crystal; symmetry; theory; result
KCa(CO3)2; C2/c, no. 15; r2SCAN; "3d-projected local density of states at the Fermi level per eV per calcium atom 0.063; 2p-projected local density of states at the Fermi level per eV per carbon atom 0.002; 2p-projected local density of states at the Fermi level per eV per oxygen atom 0.55"
Ca3Cu7Ag2; R-3m, no. 166; r2SCAN; "3d-projected local density of states at the Fermi level per eV per calcium atom 0.40; 3d-projected local density of states at the Fermi level per eV per copper atom 0.088; 4d-projected local density of states at the Fermi level per eV per silver atom 0.031"
Sr2HfPd3Sb4; P-4m2; r2SCAN; "4d-projected local density of states at the Fermi level per eV per strontium atom 0.26; 5d-projected local density of states at the Fermi level per eV per hafnium atom 1.89; 4d-projected local density of states at the Fermi level per eV per palladium atom 0.16; 5s-projected local density of states at the Fermi level per eV per antimony atom 0.022; 5p-projected local density of states at the Fermi level per eV per antimony atom 0.14"
SrAu2BiSb; P21/m; r2SCAN+rVV10; "4d-projected local density of states at the Fermi level per eV per strontium atom 0.16; 5d-projected local density of states at the Fermi level per eV per gold atom 0.067; 6s-projected local density of states at the Fermi level per eV per bismuth atom 0.036; 6p-projected local density of states at the Fermi level per eV per bismuth atom 0.42; 5s-projected local density of states at the Fermi level per eV per antimony atom 0.014; 5p-projected local density of states at the Fermi level per eV per antimony atom 0.24"
MgCu2-type PrFe2; -; r2SCAN; "5d-projected local density of states at the Fermi level per eV per praseodymium atom 0.43; 3d-projected local density of states at the Fermi level per eV per iron atom 0.84"
Ba2Pd6PtP; C2/m, no. 12; r2SCAN; "5d-projected local density of states at the Fermi level per eV per barium atom 0.19; 4d-projected local density of states at the Fermi level per eV per palladium atom 0.26; 5d-projected local density of states at the Fermi level per eV per platinum atom 0.35; 3p-projected local density of states at the Fermi level per eV per phosphorus atom 0.70"
NbVNi2; P4/mmm, no. 123; r2SCAN; "4d-projected local density of states at the Fermi level per eV per niobium atom 0.79; 3d-projected local density of states at the Fermi level per eV per vanadium atom 1.30; 3d-projected local density of states at the Fermi level per eV per nickel atom 0.68"
MgZrIr; Pnma; r2SCAN; "4d-projected local density of states at the Fermi level per eV per zirconium atom 0.74; 5d-projected local density of states at the Fermi level per eV per iridium atom 0.35"
SrMgIn2; Cmcm, no. 63; r2SCAN; "4d-projected local density of states at the Fermi level per eV per strontium atom 0.47; 5s-projected local density of states at the Fermi level per eV per indium atom 0.070; 5p-projected local density of states at the Fermi level per eV per indium atom 0.42"
Ba6NiAg; P-31c, no. 163; r2SCAN; "5d-projected local density of states at the Fermi level per eV per barium atom 0.68; 3d-projected local density of states at the Fermi level per eV per nickel atom 0.14; 4d-projected local density of states at the Fermi level per eV per silver atom 0.015"
Mn3Al; Fm-3m, no. 225; r2SCAN; "3d-projected local density of states at the Fermi level per eV per manganese atom 0.69; 3p-projected local density of states at the Fermi level per eV per aluminum atom 0.39"
Rh14CuZn; P4/mmm, no. 123; r2SCAN; "4d-projected local density of states at the Fermi level per eV per rhodium atom 1.43; 3d-projected local density of states at the Fermi level per eV per copper atom 0.85; 3d-projected local density of states at the Fermi level per eV per zinc atom 0.033"
LiYCuIn; F-43m, no. 216; r2SCAN; "4d-projected local density of states at the Fermi level per eV per yttrium atom 0.43; 3d-projected local density of states at the Fermi level per eV per copper atom 0.038; 5s-projected local density of states at the Fermi level per eV per indium atom 0.002; 5p-projected local density of states at the Fermi level per eV per indium atom 0.094"
Hf2NiB2; Cmmm; r2SCAN; "5d-projected local density of states at the Fermi level per eV per hafnium atom 0.53; 3d-projected local density of states at the Fermi level per eV per nickel atom 0.63; 2p-projected local density of states at the Fermi level per eV per boron atom 0.10"
MnNi12In3; P4/mmm, no. 123; r2SCAN; "3d-projected local density of states at the Fermi level per eV per manganese atom 0.33; 3d-projected local density of states at the Fermi level per eV per nickel atom 0.65; 5s-projected local density of states at the Fermi level per eV per indium atom 0.11; 5p-projected local density of states at the Fermi level per eV per indium atom 0.17"
Cu2SbSe3; C2/m, no. 12; r2SCAN+rVV10; "3d-projected local density of states at the Fermi level per eV per copper atom 0.48; 5s-projected local density of states at the Fermi level per eV per antimony atom 0.16; 5p-projected local density of states at the Fermi level per eV per antimony atom 0.084; 4p-projected local density of states at the Fermi level per eV per selenium atom 0.65"